Computed values

CdAt2 [P-3m1, trigonal] | rev-vdW-DF2 | unit cell volume: 121.1 Å³ | number of formula units Z: 1
Al2Se3 [P3m1, trigonal] | r2SCAN+rVV10 | volume of the conventional unit cell: 114.6 Å³ | number of atoms in the cell: 5
SiGe2 [Cm, monoclinic] | r2SCAN meta-GGA | unit cell volume (Z = 4): 261.5 Å³
PtSbTe [P2_13, cubic] | r2SCAN meta-GGA | cell volume V: 288.1 Å³ | number of atoms in the cell: 12
Ni3Mo2N4 [P2/m, monoclinic] | r2SCAN meta-GGA | conventional cell volume: 696.2 Å³ | number of formula units Z: 8
AgGa3AsPSe2 [P1, triclinic] | DFT (PBEsol) | volume of the conventional unit cell: 547.4 Å³ | number of atoms in the cell: 24
NaGeB6 [Cmcm] | r2SCAN meta-GGA | conventional cell volume: 1242 Å³ | number of formula units Z: 16
HgGaAsTe [Cm, monoclinic] | MACE-MPA-0 (machine-learned potential) | cell volume V: 239.3 Å³ | number of atoms in the cell: 8
B8N3As4Sb [P3m1, trigonal] | DFT (PBEsol) | conventional cell volume (Z = 1): 180.7 Å³ | volume per atom: 11.29 Å³
Sr2ZrReO6 [I4/m] | r2SCAN meta-GGA | unit cell volume (20 atoms): 265.2 Å³
anti-CdI2-type Ti2O [P-3m1] | r2SCAN meta-GGA | unit cell volume: 36.32 Å³ | number of atoms in the cell: 3 | volume per atom: 12.11 Å³
EuFe2PAs [I4mm] | SevenNet-0 (machine-learned potential) | unit cell volume (Z = 2): 162.2 Å³ | volume per atom: 16.22 Å³
Zn3In2O4 [P-3m1, trigonal] | r2SCAN meta-GGA | conventional cell volume: 1029 Å³ | number of formula units Z: 8
NbIr2Co [P4/mmm, tetragonal] | SCAN+rVV10 | cell volume V (Z = 1): 53.84 Å³
AlGeS2 [R-3m, rhombohedral] | PET-OMAD-S (machine-learned potential) | unit-cell volume (hexagonal axes, 12 atoms): 233.6 Å³
Li2VCl4 [Imma] | r2SCAN+U | volume of the conventional unit cell: 562.5 Å³ | number of formula units Z: 4
La2ZnSi [Fm-3m, cubic] | DFT (PBEsol) | conventional cell volume: 392.4 Å³ | number of atoms in the cell: 16 | volume per atom: 24.53 Å³
S [I4/mmm] | optPBE-vdW | volume of the conventional unit cell: 94.36 Å³ | number of atoms in the cell: 4
In5As3S3 [Pmm2, orthorhombic] | DFT (PBEsol) | unit cell volume: 309.9 Å³ | number of atoms in the cell: 11
Zn2HgS2Se [Cm, monoclinic] | PBEsol+D3(BJ) | unit cell volume: 256.2 Å³ | number of formula units Z: 2
HfSi3O8 [P3m1, trigonal] | SevenNet-0 (machine-learned potential) | cell volume (12 atoms): 240.8 Å³ | volume per atom: 20.07 Å³
TiIrAl [P-62m, hexagonal] | DFT (PBEsol) | conventional cell volume: 133.8 Å³ | number of atoms in the cell: 9
YPdP [P-6m2, hexagonal] | r2SCAN meta-GGA | unit cell volume: 56.72 Å³ | number of atoms in the cell: 3 | volume per atom: 18.91 Å³
Ca3Pd2Zn9 [Immm, orthorhombic] | r2SCAN meta-GGA | cell volume (Z = 2): 502.9 Å³ | volume per atom: 17.96 Å³
RbZnP [P6_3/mmc, hexagonal] | PET-MAD-S 1.6+D3(BJ) (machine-learned potential) | volume of the unit cell (6 atoms): 151.8 Å³
YZrCu2Ga2 [P-6m2] | HSE06 hybrid DFT | unit-cell volume (Z = 1): 108.7 Å³
Ni3Cu [C2/m, monoclinic] | DFT (PBEsol) | volume of the conventional unit cell (8 atoms): 84.56 Å³
Hf2RuPdBi2 [I-42d, tetragonal] | DFT (PBEsol) | unit cell volume: 518.4 Å³ | number of formula units Z: 4 | volume per atom: 21.60 Å³
Fe11CoB4 [Pm, monoclinic] | PET-OMat-S (machine-learned potential) | cell volume V (Z = 1): 155.6 Å³ | volume per atom: 9.723 Å³
TiNb5 [C2/m] | HSE06 hybrid DFT | cell volume (Z = 2): 212.4 Å³ | volume per atom: 17.70 Å³
VNbO5 [P4/nmm, tetragonal] | SevenNet-0+D3(BJ) (machine-learned potential) (remark: doubtful: it relaxed to a cell whose proportions differ from the given one's by over 8%) | cell volume V (14 atoms): 184.8 Å³ | volume per atom: 13.20 Å³
KCuAu2S2 [P2_1/m, monoclinic] | DFT (PBEsol) | unit cell volume (Z = 2): 295.7 Å³